Calculated properties

We ran r2SCAN+rVV10 on P63/mmc VP(10-10) on F-43m CdSe(100) and found that its shortest distance across is 2.55 Å and its interface dipole is -0.845 eV.

We ran r²SCAN on LiPuOTe (P4/nmm) and found that its volume is 20 Å³/atom.

We ran r²SCAN on PdRu6 (C2/m) and found that its volume is 14 Å³/atom.

When Sc2ZrC2 (P-3m1, trigonal) is calculated with r²SCAN, the density is 4.26 g/cm³, the cohesive energy is 6.56 eV/atom and the states at Fermi level is 0.253 per eV per atom.